First-principles data

When intermetallic Ti<sub>6</sub>InBi [Pm-3, #200] is calculated with DFT-PBEsol, the unit cell volume is 141.6 Å³ and the number of atoms in the cell is 8.
When scandium manganese boride (ScMnB<sub>4</sub>) [P6/mmm, #191] is calculated with DFT-r2SCAN, the unit cell volume is 52.86 Å³, the number of formula units Z is 1 and the volume per atom is 8.810 Å³.
We ran DFT (LDA) on intermetallic CoAuIn<sub>3</sub> [P3m1, #156] and found that its unit cell volume (Z = 1) is 93.40 Å³.
We ran PET-OMat-S+D3(BJ) (machine-learned potential) on rutile tin dioxide [P4<sub>2</sub>/mnm, #136] and found that its unit cell volume is 74.53 Å³, its number of formula units Z is 2 and its volume per atom is 12.42 Å³.
We ran DFT-HSE06 on intermetallic Ti<sub>4</sub>Mo<sub>3</sub> [Cm, #8] and found that its unit cell volume is 224.7 Å³, its number of formula units Z is 2 and its volume per atom is 16.05 Å³.
When cesium rubidium fluoride (CsRbF<sub>3</sub>) [Cm, #8] is calculated with DFT-r2SCAN, the unit cell volume is 223.0 Å³ and the number of formula units Z is 2.
When ZnFe<sub>7</sub>Si<sub>4</sub>O<sub>16</sub> [Pc, #7] is calculated with r2SCAN+U, the unit cell volume is 614.9 Å³ and the number of formula units Z is 2.
When indium gallium nitride (In<sub>4</sub>Ga<sub>3</sub>N<sub>7</sub>) [R3m, #160] is calculated with PET-OMAD-S (machine-learned potential), the unit cell volume (hexagonal axes) is 576.7 Å³ and the number of atoms in the cell is 42.
When ordered Sn<sub>0.25</sub>Ge<sub>0.25</sub>Si<sub>0.5</sub>O<sub>2</sub> [Cmmm, #65] is calculated with SCAN, the unit cell volume (24 atoms) is 220.7 Å³ and the volume per atom is 9.197 Å³.
We ran DFT-r2SCAN on RbCdF2Br [P4mm] and found that its unit cell volume (5 atoms) is 122.0 Å³.
We ran vdW-DF3-opt2 on Ag<sub>2</sub>CaGeCl<sub>6</sub> [R3, #146] and found that its unit cell volume (hexagonal axes, 30 atoms) is 740.8 Å³.
We ran DFT-HSE06 on RbAcO2 [P63/mmc] and found that its unit cell volume (8 atoms) is 171.0 Å³.
We ran DFT-r2SCAN on RbNbO3 [Cmcm] and found that its unit cell volume (20 atoms) is 434.0 Å³ and its volume per atom is 21.70 Å³.
When intermetallic TaCoNi [Cmcm, #63] is calculated with EAM (force field) (remark: doubtful: it relaxed to a cell whose proportions differ from the given one's by over 8%), the unit cell volume is 156.6 Å³ and the number of formula units Z is 4.
We ran r2SCAN+U+rVV10 on indium titanium bromide (InTi<sub>2</sub>Br<sub>8</sub>) [C2/m, #12] and found that its unit cell volume (Z = 2) is 761.9 Å³ and its volume per atom is 34.63 Å³.
When intermetallic Ti<sub>2</sub>MoCr [C2/m, #12] is calculated with DFT-r2SCAN, the unit cell volume is 497.6 Å³ and the number of formula units Z is 8.
We ran PET-OMat-S (machine-learned potential) on intermetallic Au<sub>6</sub>NiBi [P4/mmm, #123] and found that its unit cell volume is 148.9 Å³ and its number of formula units Z is 1.
When wurtzite gallium arsenide is calculated with DFT-r2SCAN, the unit cell volume is 91.57 Å³, the number of atoms in the cell is 4 and the volume per atom is 22.89 Å³.
We ran DFT-PBEsol on indium aluminum boride (InAl<sub>2</sub>B) [C2/m, #12] and found that its unit cell volume is 137.4 Å³ and its number of formula units Z is 2.
We ran DFT-r2SCAN on AgLaPd2Al2 [P-3m1] and found that its unit cell volume (6 atoms) is 116.9 Å³.
We ran DFT-PBE on 2H-germanium and found that its unit cell volume is 95.50 Å³ and its number of atoms in the cell is 4.
We ran DFT-PBEsol on yttrium orthovanadate (YVO<sub>4</sub>) [Cmcm, #63] and found that its unit cell volume (Z = 4) is 354.6 Å³.
We ran DFT-r2SCAN on rubidium tin oxide (Rb<sub>2</sub>SnO<sub>2</sub>) [P2<sub>1</sub>2<sub>1</sub>2<sub>1</sub>, #19] and found that its unit cell volume (20 atoms) is 488.5 Å³.
When copper manganese vanadium oxide (CuMnV<sub>2</sub>O<sub>6</sub>) [R3, #146] is calculated with PBE+U, the unit cell volume (hexagonal axes, 30 atoms) is 328.5 Å³ and the volume per atom is 10.95 Å³.
We ran DFT-r2SCAN on KC<sub>3</sub>O<sub>4</sub>N<sub>3</sub> [P2<sub>1</sub>/m, #11] and found that its unit cell volume (Z = 2) is 313.1 Å³.
We ran r2SCAN+U on lithium manganese chromium oxide (Li<sub>2</sub>Mn<sub>2</sub>CrO<sub>6</sub>) [P2<sub>1</sub>, #4] and found that its unit cell volume is 218.7 Å³ and its number of formula units Z is 2.
When Sn3GeO8 [P2/m] is calculated with DFT-PBE, the unit cell volume (12 atoms) is 142.6 Å³.
We ran DFT-r2SCAN on intermetallic ZrAgSn<sub>2</sub> [P4/mmm, #123] and found that its unit cell volume is 85.66 Å³ and its number of formula units Z is 1.
We ran r2SCAN+rVV10 on SnGe2O6 [P42/mnm] and found that its unit cell volume (Z = 2) is 182.3 Å³ and its volume per atom is 10.13 Å³.
We ran PBE+D3 on lanthanum lutetium oxide (LaLuO<sub>3</sub>) [P3m1, #156] and found that its unit cell volume (5 atoms) is 73.29 Å³ and its volume per atom is 14.66 Å³.
We ran DFT-r2SCAN on Hf<sub>3</sub>WGe<sub>3</sub>Si<sub>5</sub> [P2, #3] and found that its unit cell volume is 190.1 Å³ and its number of formula units Z is 1.
When EuPtCu12 [Fm-3c] is calculated with PBE+U, the unit cell volume (Z = 8) is 1632 Å³ and the volume per atom is 14.57 Å³.